Simulation summary

We ran r²SCAN on BaPdRuO5 [Cmcm] and found that its crystallographic density Dx is 6.43 g/cm³, its crystal binding energy relative to isolated atoms is 4.86 eV per atom and its DOS at the Fermi level is 0.117 per eV per atom.
When FeB-type YNi [Pnma] is calculated with r²SCAN, the crystallographic density Dx is 6.10 g/cm³, the energy relative to competing phases is -27 meV/atom, the crystal binding energy relative to isolated atoms is 4.76 eV per atom and the DOS at the Fermi level is 0.70 per eV per atom.
When LaYCd2In2 [P3m1] is calculated with GGA-PBEsol, the crystallographic density Dx is 7.39 g/cm³ and the DOS at the Fermi level is 0.17 per eV per atom.
When chromium iridium silicide (Cr6IrSi) [Pm-3, #200] (no spin) is calculated with r²SCAN, the crystallographic density Dx is 9.37 g/cm³, the crystal binding energy relative to isolated atoms is 4.11 eV per atom and the DOS at the Fermi level is 0.802 per eV per atom.